Simulation summary

Task: estimate the r2SCAN meta-GGA result for Y6Al2SiS14 in P3.
Answer: elastic tensor component C11 124 GPa, elastic tensor component C12 38.7 GPa, elastic tensor component C13 55.0 GPa, elastic tensor component C33 73.2 GPa, elastic tensor component C44 40.7 GPa and elastic tensor component C14 4.1 GPa

Q: What does r2SCAN meta-GGA give for Ba3Zn2In2 in C2/m?
A: The elastic tensor component C46 is 1.7 GPa.

Q: What does r²SCAN+rVV10 give for Nb7S12 in C2/m?
A: The elastic tensor component C46 is -0.1 GPa.

Task: estimate the r2SCAN meta-GGA result for Ca2Au3Sn in Pmm2.
Answer: elastic tensor component C11 62.2 GPa, elastic tensor component C12 30.6 GPa, elastic tensor component C13 41.5 GPa, elastic tensor component C22 141 GPa, elastic tensor component C23 82.6 GPa and elastic tensor component C33 129 GPa

Q: What does r2SCAN meta-GGA give for Sr2Ga2Sn3 in C2/m?
A: The elastic tensor component C11 is 73.7 GPa, the elastic tensor component C12 is 38.8 GPa, the elastic tensor component C13 is 19.1 GPa, the elastic tensor component C22 is 71.6 GPa, the elastic tensor component C23 is 36.9 GPa and the elastic tensor component C33 is 71.0 GPa.

Task: estimate the r2SCAN meta-GGA result for ZrPd3In2 in P4/mmm.
Answer: elastic tensor component C11 167 GPa, elastic tensor component C12 124 GPa, elastic tensor component C13 98.5 GPa, elastic tensor component C33 188 GPa, elastic tensor component C44 40.0 GPa and elastic tensor component C66 70.7 GPa

Q: What does r2SCAN meta-GGA give for La2ZrIrAs2O2 in P-4m2?
A: The elastic tensor component C11 is 176 GPa, the elastic tensor component C12 is 84.1 GPa, the elastic tensor component C13 is 64.1 GPa, the elastic tensor component C33 is 112 GPa, the elastic tensor component C44 is 38.9 GPa and the elastic tensor component C66 is 56.2 GPa.

Q: What does r2SCAN meta-GGA give for YSc2In9 in P4/mmm?
A: The elastic tensor component C11 is 101 GPa, the elastic tensor component C12 is 44.4 GPa, the elastic tensor component C13 is 43.5 GPa, the elastic tensor component C33 is 101 GPa, the elastic tensor component C44 is 24.2 GPa and the elastic tensor component C66 is 24.3 GPa.

Q: What does r²SCAN+U and HSE06 give for huntite-type samarium ferroborate?
A: The elastic tensor component C11 is 334 GPa, the elastic tensor component C12 is 191 GPa, the elastic tensor component C13 is 112 GPa, the elastic tensor component C33 is 212 GPa, the elastic tensor component C44 is 50.5 GPa and the elastic tensor component C14 is 29.0 GPa.

Q: What does r²SCAN+rVV10 give for Ba2Ag2TeSe2 in C2/m?
A: The elastic tensor component C46 is 0.6 GPa.

Task: estimate the r²SCAN+rVV10 result for NaAuBr4·2H2O in Pnma.
Answer: elastic tensor component C11 31.5 GPa, elastic tensor component C12 9.4 GPa, elastic tensor component C13 15.2 GPa, elastic tensor component C22 24.1 GPa, elastic tensor component C23 10.8 GPa and elastic tensor component C33 40.1 GPa

Q: What does r²SCAN+rVV10 give for BaAgBiSe3 in P2_1/m?
A: The elastic tensor component C44 is 20.5 GPa, the elastic tensor component C55 is 16.4 GPa, the elastic tensor component C66 is 38.9 GPa, the elastic tensor component C15 is -6.5 GPa, the elastic tensor component C25 is -1.0 GPa and the elastic tensor component C35 is -0.7 GPa.